First-principles data

Ag2MgGeS2Se2 (Fmm2) | PET-OMAD-S (machine-learned potential) | volume of the conventional unit cell (Z = 4): 750.2 Å³
B1-MoN (Fm-3m) | PBE | volume of the unit cell (Z = 4): 81.65 Å³ | volume per atom: 10.21 Å³
YF3 (P31c) | r2SCAN0 | unit cell volume: 541.9 Å³ | number of atoms in the cell: 48
Cs4SrCaMg2Bi4 (I-42m) | PBEsol | cell volume V: 995.0 Å³ | number of atoms in the cell: 24
V2IrRh (Cmmm) | PBEsol | unit-cell volume (16 atoms): 212.2 Å³
CdZnSe2 (R3m) | LDA | volume of the unit cell (hexagonal axes): 290.0 Å³ | number of atoms in the cell: 12
TiMo3W2PtCu (Pm) | PET-OMat-S (machine-learned potential) | volume of the unit cell: 123.4 Å³ | number of formula units Z: 1
Ti3C2 MXene (P63/mmc) | PBEsol | cell volume V (10 atoms): 120.2 Å³ | volume per atom: 12.02 Å³
PdAl6 (Cmcm) | r²SCAN | unit cell volume: 449.7 Å³ | number of formula units Z: 4
stannite Cu2CoGeS4 | PET-OMat-S (machine-learned potential) (remark: not the ground state) | unit cell volume (16 atoms): 296.2 Å³
NbSi5C6 (P3m1) | PET-OMAD-S (machine-learned potential) | unit cell volume (12 atoms): 131.5 Å³
LaPdP (P63/mmc) | PET-OMAD-S (machine-learned potential) | unit cell volume (Z = 2): 122.3 Å³
YAlO3 (R-3c) | PBEsol | unit cell volume (hexagonal axes, Z = 6): 304.1 Å³
Sr3Ge2As4 (C2/c) | r²SCAN | volume of the conventional unit cell: 991.4 Å³ | number of atoms in the cell: 36 | volume per atom: 27.54 Å³
NbMo5CN5 (Pm) | HSE06 | cell volume V (Z = 1): 120.3 Å³
CdPo (Pnnm) | PBEsol | cell volume: 286.1 Å³ | number of formula units Z: 4
NiSiF6 (P-31c) | r2SCAN+U | unit-cell volume: 165.6 Å³ | number of atoms in the cell: 16
Al4PAs3 (Pmm2) | PET-OMAD-S (machine-learned potential) | conventional cell volume: 177.9 Å³ | number of atoms in the cell: 8
SnGeSiS6 (P-1) | r2SCAN+rVV10 | volume of the unit cell: 412.0 Å³ | number of atoms in the cell: 18
CdZnS2 (P3m1) | r²SCAN | cell volume (8 atoms): 179.2 Å³
TaCoB2 (Pnma) | r²SCAN | cell volume V: 150.2 Å³ | number of atoms in the cell: 16
Ba2Bi2O7 (Imma) | HSE06 | cell volume: 713.4 Å³ | number of formula units Z: 4
CrV3O8 (P1) | r2SCAN+U | unit cell volume (12 atoms): 117.2 Å³
TcBTeO8 (C2221) | r2SCAN+rVV10 | unit cell volume (44 atoms): 629.2 Å³
β-NaFeO2-type LiInS2 | HSEsol | volume of the conventional unit cell (Z = 4): 356.2 Å³ | volume per atom: 22.26 Å³
Sn3ZnO4 (Pmm2) | PBE+D3(BJ) | unit cell volume (Z = 1): 139.3 Å³ | volume per atom: 17.41 Å³
Rb3Cd4F12 (Im-3m) | r²SCAN | cell volume V: 664.2 Å³ | number of formula units Z: 2
antiperovskite Ca3BiN (Pm-3m) | r2SCANh | unit-cell volume: 116.5 Å³ | number of atoms in the cell: 5 | volume per atom: 23.30 Å³
CaAs (Fm-3m) | r²SCAN | volume of the conventional unit cell (Z = 4): 216.1 Å³
InGa (Pm-3m) | MACE-MPA-0 (machine-learned potential) | conventional cell volume: 46.56 Å³ | number of atoms in the cell: 2 | volume per atom: 23.28 Å³
FeSi-type MnSi | PBE+D3 | cell volume V (8 atoms): 89.44 Å³ | volume per atom: 11.18 Å³
RhPt2Al2 (Cmmm) | r²SCAN | cell volume V (Z = 2): 144.4 Å³